| Crystal | Symmetry | Functional | Result | lab value |
|---|---|---|---|---|
| orthorhombic niobium nickel phosphide NbNiP | Pnma | DFT (r2SCAN) | energy above hull 0.0 meV/atom; cohesive energy 5.74 eV/atom; states at Fermi level 0.17 per eV per atom; unenhanced Sommerfeld coefficient 1.23 mJ/(mol K²); density 7.86 g/cm³ | - |
| tetragonal yttrium iridium zinc germanide Y2Ir3ZnGe4 | P-4m2 | DFT (r2SCAN) | energy above hull 75 meV/atom; cohesive energy 5.37 eV/atom; states at Fermi level 0.46 per eV per atom; unenhanced Sommerfeld coefficient 11.0 mJ/(mol K²); density 10.29 g/cm³; formation energy with spin-orbit coupling -0.705 eV/atom | - |
| cubic Fe-Rh-Pd-Zn compound FeRhPdZn | F-43m | DFT (r2SCAN) | energy above hull 57 meV/atom; cohesive energy 4.28 eV/atom; states at Fermi level 0.65 per eV per atom; unenhanced Sommerfeld coefficient 6.12 mJ/(mol K²); density 10.11 g/cm³ | - |
| Hf4Fe2AsP | Pm | DFT (r2SCAN) | energy above hull 123 meV/atom; cohesive energy 5.82 eV/atom; states at Fermi level 0.40 per eV per atom; unenhanced Sommerfeld coefficient 7.52 mJ/(mol K²); density 11.38 g/cm³; formation energy with spin-orbit coupling -0.689 eV/atom | - |
| orthorhombic Er-Ni-Al compound ErNiAl2 | Cmcm | DFT (r2SCAN) | energy above hull 0.0 meV/atom; states at Fermi level 0.39 per eV per atom; unenhanced Sommerfeld coefficient 3.64 mJ/(mol K²); density 6.75 g/cm³ | - |
| Fe2Co5Ni | I4/mmm | DFT (r2SCAN) | energy above hull 87 meV/atom; cohesive energy 4.73 eV/atom; states at Fermi level 0.53 per eV per atom; unenhanced Sommerfeld coefficient 9.92 mJ/(mol K²); density 8.77 g/cm³ | - |
| tetragonal calcium rhodium indium germanide Ca2Rh4InGe3 | P-4m2 | DFT (r2SCAN) | energy above hull 52 meV/atom; cohesive energy 4.74 eV/atom; states at Fermi level 0.42 per eV per atom; unenhanced Sommerfeld coefficient 9.9 mJ/(mol K²); density 7.38 g/cm³ | - |
| tetragonal silver manganese aluminum selenide Ag2MnAlSe4 | I-4 | r²SCAN+rVV10 | energy above hull 58 meV/atom; cohesive energy 3.61 eV/atom; states at Fermi level 0.41 per eV per atom; unenhanced Sommerfeld coefficient 7.76 mJ/(mol K²); density 5.19 g/cm³ | - |
| orthorhombic Sr-Mg-Zn compound Sr2MgZn2 | Immm | DFT (r2SCAN) | energy above hull 16 meV/atom; cohesive energy 1.82 eV/atom; states at Fermi level 0.51 per eV per atom; unenhanced Sommerfeld coefficient 6.00 mJ/(mol K²); density 3.80 g/cm³ | - |
| tetragonal Ca-Y-Ag compound CaY3Ag4 | P4/mmm | DFT (r2SCAN) | energy above hull 7 meV/atom; cohesive energy 3.55 eV/atom; states at Fermi level 0.60 per eV per atom; unenhanced Sommerfeld coefficient 11.28 mJ/(mol K²); density 6.35 g/cm³ | - |
| tetragonal Ni-Zn compound NiZn4 | I4/m | DFT (r2SCAN) | energy above hull 49 meV/atom; cohesive energy 2.25 eV/atom; states at Fermi level 0.23 per eV per atom; unenhanced Sommerfeld coefficient 2.70 mJ/(mol K²); density 8.28 g/cm³ | - |
| monoclinic platinum silicide Pt3Si4 | C2/m | DFT (r2SCAN) | energy above hull 53 meV/atom; cohesive energy 5.64 eV/atom; states at Fermi level 0.30 per eV per atom; unenhanced Sommerfeld coefficient 4.90 mJ/(mol K²); density 10.35 g/cm³; formation energy with spin-orbit coupling -0.527 eV/atom | - |
| Sb | Pm-3m | r²SCAN+rVV10 | energy above hull 46 meV/atom; cohesive energy 2.75 eV/atom; states at Fermi level 0.46 per eV per atom; unenhanced Sommerfeld coefficient 1.09 mJ/(mol K²); density 6.97 g/cm³; formation energy with spin-orbit coupling 0.046 eV/atom | Sb (R-3m): cohesive energy 2.7 eV per atom (sublimation energy), Sommerfeld coefficient 0.11 mJ/(mol K²) (low-temperature heat capacity); Sb (amorphous, IV, explosive): formation enthalpy 2.54 kcal/mol, or 0.11 eV/atom (298 K, relative to crystalline Sb III); Sb (α, R-3m): density 6684 kg/m³ (293 K) |
| triclinic cobalt germanide Co19Ge12 | P1 | DFT (r2SCAN) | energy above hull 59 meV/atom; cohesive energy 4.42 eV/atom; states at Fermi level 0.47 per eV per atom; unenhanced Sommerfeld coefficient 34.4 mJ/(mol K²); density 8.67 g/cm³ | - |
| tetragonal scandium iron germanide ScFeGe | I4/mmm | DFT (r2SCAN) | energy above hull 45 meV/atom; cohesive energy 4.74 eV/atom; states at Fermi level 0.72 per eV per atom; unenhanced Sommerfeld coefficient 5.13 mJ/(mol K²); density 5.81 g/cm³ | - |
| MgMnP | Pnma | DFT (r2SCAN) | energy above hull 65 meV/atom; cohesive energy 3.35 eV/atom; states at Fermi level 0.32 per eV per atom; unenhanced Sommerfeld coefficient 2.25 mJ/(mol K²); density 3.99 g/cm³ | - |